First-principles data

formula & symmetry & case & theory & remark & result \\
\hline
PbPdF4 & No. 140 & conduction electrons & HSE06 with spin–orbit coupling & - & maximum PF/τ at 300 K with a Seebeck coefficient of at least 100 μV/K in magnitude 4.3 ×10¹⁰ W/(m K² s); maximum PF/τ at 600 K with a Seebeck coefficient of at least 100 μV/K in magnitude 15 ×10¹⁰ W/(m K² s) \\
Li3B7O12 & No. 2 & holes & r2SCAN with spin–orbit coupling & The holes are so heavy that they may hop rather than move in bands, which the calculation assumes & peak τ-scaled power factor σS²/τ at 300 K 5.6 ×10¹⁰ W/(m K² s); peak τ-scaled power factor σS²/τ at 600 K 5.0 ×10¹⁰ W/(m K² s); peak τ-scaled power factor σS²/τ at 900 K 5.2 ×10¹⁰ W/(m K² s) \\